Calculations on NdNi₂Sb₂ (space group I4/mmm) with DFT-r2SCAN yield an orbital-resolved DOS at EF for Nd 5d (eV⁻¹ per Nd atom) of 0.45, an orbital-resolved DOS at EF for Ni 3d (eV⁻¹ per Ni atom) of 0.37, an orbital-resolved DOS at EF for Sb 5s (eV⁻¹ per Sb atom) of 0.020 and an orbital-resolved DOS at EF for Sb 5p (eV⁻¹ per Sb atom) of 0.19. Calculations on Gd₄O₁₂Zr₃ (space group P-1) with DFT-HSE06 yield a calculated bandgap energy of 5.74 eV. Calculations on Ag₂GaS₄Y (space group P1) with r2SCAN shifted to the HSE06 gap yield a refractive index (589 nm, 35° from c) of 2.61, a n (λ = 589 nm, E at 26° to a) of 2.68 and a RI at 589 nm (vibration direction 52° from b) of 2.73. With DFT-HSE06, we obtain for SnGe (space group F-43m) (at 2 GPa) (remark: doubtful) a calculated bandgap energy of 0.28 eV. With DFT-r2SCAN, we obtain for CaNi₃(0001) (space group R-3m) a work function Φ of 2.74 eV. With r2SCAN with HSE06 band edges, we obtain for Li on Mg's site in MgZn3Se4 (space group I-42m) (in the growth that favours it most) (remark: further charges may be stable) a formation energy at the VBM for charge state +1 of 1.07 eV, a formation energy at the VBM for charge state 0 of 0.97 eV and a formation energy at the VBM for charge state -1 of 1.36 eV. Calculations on K₂Na₂S₄Th (space group C2/m) with DFT-PBEsol (remark: doubtful) yield an electron band mass of 1.06 m_e. With DFT-r2SCAN, we obtain for Mn₂Si₆V (space group C222) a volumetric mass density of 5.17 g cm⁻³. Calculations on BaInGa (space group P4/nmm) with DFT-r2SCAN yield an orbital-resolved DOS at EF for Ba 5d (eV⁻¹ per Ba atom) of 0.13, an orbital-resolved DOS at EF for In 5s (eV⁻¹ per In atom) of 0.033, an orbital-resolved DOS at EF for In 5p (eV⁻¹ per In atom) of 0.096, an orbital-resolved DOS at EF for Ga 4s (eV⁻¹ per Ga atom) of 0.009 and an orbital-resolved DOS at EF for Ga 4p (eV⁻¹ per Ga atom) of 0.15. Calculations on SrMgPd2Ga (space group I-4m2) with DFT-r2SCAN yield an energy width ΔE of the hyperbolic window of 0.00 eV and an average interband ε₂ between 800 and 2500 nm of 36. Calculations on Ba₈HP₅ (space group I-4) with r2SCAN+rVV10 yield a formation energy from the elements of -1.21 eV atom⁻¹. With DFT-r2SCAN, we obtain for Hf5TiIn2 (space group I4/mmm) a volume-normalised absorption cross-section of a small spherical particle in water over 400–700 nm of 14 μm²/μm³ and a volume-normalised absorption cross-section of a small spherical particle in water over 700–1350 nm of 4.8 μm²/μm³. Calculations on SrCaCdI6 (space group P312) with PET-OMat-S+D3(BJ) (machine-learned potential) yield a bulk modulus K of 14 GPa. With r2SCAN+U, we obtain for nickel trifluoride (space group C2) an average atomic basin volume of nickel from Bader analysis of 7.3 Å³ and an average atomic basin volume of fluorine from Bader analysis of 12.5 Å³. Calculations on AlSc₂Ti (space group P4/mmm) with DFT-r2SCAN yield an interband imaginary permittivity ε″ at 0.5 eV of 32, an interband imaginary permittivity ε″ at 0.75 eV of 32, an interband imaginary permittivity ε″ at 1 eV of 35, an interband imaginary permittivity ε″ at 1.25 eV of 32, an interband imaginary permittivity ε″ at 1.5 eV of 31 and an interband imaginary permittivity ε″ at 2 eV of 17. Calculations on BrCl₂K₅O (space group Immm) with r2SCAN+rVV10 yield an electron band mass of 0.46 m_e. With r2SCAN+rVV10, we obtain for La₆P₂S₃Se (space group C2/m) an average La Bader charge of 1.62 e, an average P Bader charge of -1.86 e, an average Se Bader charge of -1.45 e and an average S Bader charge of -1.52 e. With DFT-HSE06, we obtain for Ti on Hf's site in amorphous HfAl2O5 (mean over sites) (remark: this method missed its lab check; a learned potential made the glass; only 3 of 6 sites gave a value; often inside a band) an unrelaxed charge transition level from E_VBM, -1 → -2 in the -1 geometry of 6.36 eV and a vertical charge transition level below the CBM, charge -1 to -2 of -0.49 eV. Calculations on As₂GaNa₃Sr₂Te₂ (space group Ibam) with DFT-HSE06 yield a calculated bandgap energy of 1.80 eV. Calculations on holes in HgZn2S3 (space group Fdd2) with HSE06 + spin-orbit coupling yield a thermopower at 300 K for a doping level of 1e+18 cm⁻³ of 555 μV/K, a thermopower at 300 K for a doping level of 1e+19 cm⁻³ of 360 μV/K, a thermopower at 300 K for a doping level of 1e+20 cm⁻³ of 186 μV/K and a thermopower at 300 K for a doping level of 1e+21 cm⁻³ of 59 μV/K. In experiments on Mn3Si (D0_3, Fm-3m), the ordered moment is 1.72 μB (for Mn, 4.2 K, C site). With DFT-HSE06, we obtain for trimanganese silicide (space group Pm-3n) a density of states N(E) averaged over approximately EF ± 0.2 eV of 0.398 states/eV per atom, an electron spin polarization in an energy window around EF of -27.76 % and a max. atomic spin moment ms of 4.047 μ_B. Calculations on Al₅MnNi₂Ti₂ (space group P4/mbm) with DFT-r2SCAN yield an atomic volume of 14.3 Å³/atom. With r2SCAN+rVV10, we obtain for Au2Ir2Te5 (space group R3m) a volumetric mass density of 10.91 g cm⁻³, an energy above the lowest-energy combination of other phases of 172 meV atom⁻¹, an atomisation energy per atom of 4.01 eV atom⁻¹ and a total DOS at the Fermi energy of 0.39 per eV per atom. With r2SCAN+rVV10, we obtain for CuNaScTe₃ (space group P2₁/m) a (ρλ)_max (worst transport axis) of 882 ×10⁻¹⁶ Ω m².